CaAgP (space group P63/mmc) / optB88-vdW / unit cell volume (Z = 2) 127.6 Å³
CoIr₃ (space group I4/mmm) / MACE-MPA-0 (machine-learned potential) / unit cell volume 109.3 Å³ / number of atoms in the cell 8
MoWTe₄ (space group Pmma) / rev-vdW-DF2 / unit cell volume 305.0 Å³ / number of formula units Z 2
Cd₅S₄Te (space group I-4m2) / PET-OMAD-S (machine-learned potential) / unit cell volume 529.0 Å³ / number of formula units Z 2
SrLi₂Cl₄ (space group I-42m) / r2SCAN+rVV10 / unit cell volume (Z = 2) 309.3 Å³ / volume per atom 22.09 Å³
sodium barium orthovanadate (space group Cmcm) / r2SCAN / unit cell volume (28 atoms) 478.5 Å³
Pb₂TeBr₂ (space group C2/m) / rVV10 / unit cell volume (Z = 2) 356.2 Å³
LiNbO2 (space group P63/mmc) / r2SCAN+rVV10 / unit cell volume (Z = 2) 75.44 Å³
NbHf (space group Fd-3m) / MS0 / unit cell volume 309.3 Å³ / number of atoms in the cell 16
La₂HoO₄Cl (space group P4/mmm) / PBEsol / unit cell volume (8 atoms) 141.5 Å³
β1-AlCu₃ (space group Fm-3m) / LAK / unit cell volume (16 atoms) 201.8 Å³ / volume per atom 12.61 Å³
MoTiC (space group P3m1) / PET-OMat-S (machine-learned potential) / unit cell volume 38.04 Å³ / number of formula units Z 1